First-principles data

| formula | symmetry | system | experiment | theory | room-temperature resistivity [μΩ cm] |
|---|---|---|---|---|---|
| hexagonal Pd2Ge | - | - | - | DFT (r2SCAN) | 17.0 |
| AuAg5 | P4/mmm | - | - | DFT (PBEsol) | 2.0 |
| B2 W0.5Mo0.5 | Pm-3m | - | - | DFT (PBEsol) | 5.8 |
| CaPd2Ge2 | I4/mmm | - | - | DFT (r2SCAN) | 24.0 |
| Li2MgIn | Fm-3m | - | - | DFT (r2SCAN) | 8.9 |
| Y3PdPt2In3 | P-62m | - | - | DFT (r2SCAN) | 40.0 |
| Ta2Nb2CN | Pm | at the lattice parameters of Ta2V2CN | - | DFT (PBEsol) | 11.8 |
| ErZn2 | Imma | - | - | DFT (r2SCAN) | 28.0 |
| HfAl4C4 | P-3m1 | - | - | PBEsol + SOC | 58.0 |
| WNbC2 | Amm2 | - | - | DFT (r2SCAN) | 38.3 |
| NbW5V2 | I4/mmm | - | - | DFT (r2SCAN) | 4.6 |
| Nb3Se2 | I4/mmm | - | - | DFT (r2SCAN) | 28.0 |
| Fe5Rh3 | Im-3m | - | - | DFT (PBEsol) | 4.3 |
| Sc6OsCu5 | Immm | - | - | DFT (r2SCAN) | 26.6 |
| CuGaAl2 | Cmcm | - | - | DFT (PBEsol) | 10.1 |
| LuZr4 | I4/m | at the lattice parameters of ScZr4 | - | DFT (r2SCAN) | 66.1 |
| SrPtSb2 | Cmcm | - | - | DFT (r2SCAN) | 38.6 |
| YRhPt | Imma | at the lattice parameters of LaRhPt | - | DFT (PBEsol) | 46.4 |
| ScZrBi | P4/nmm | - | - | DFT (r2SCAN) | 53.0 |
| SrAgZnAl2 | Imm2 | - | - | DFT (PBEsol) | 18.8 |
| beta-Sn | - | +1.2% equibiaxial strain in (100) | unstrained Sn (body-centred tetragonal, I41/amd): resistivity 11.5 μΩ cm (298 K) | DFT (r2SCAN) | 12.4 |
| Ta4C3 | R3m | - | TaC0.75 (alloy, γ, Fm-3m): resistivity 110.8 μΩ cm | DFT (r2SCAN) | 64.0 |
| TaGe2 | P4/nmm | - | TaGe2 (CrSi2 type, P6222): resistivity 35 μΩ cm (298 K) | DFT (PBEsol) | 24.9 |
| W2IrRh | I4/mmm | - | - | DFT (r2SCAN) | 8.0 |